DFT results

Calculations on an Ag2BaS2(10-11) [P-3m1]/AlF3(11-20) [R-3c] junction with r2SCAN+rVV10 yield a work of separation of 0.533 J/m^2, a d_min (film–substrate) of 2.40 angstrom and an interface dipole (ID) of -2.54 eV. Calculations on a Zr(0001) [P6_3/mmc]/B(10-11) [R-3m] junction with r2SCAN+rVV10 (remark: this method failed a lab check: work of separation) yield a work of separation of 4.63 J/m^2.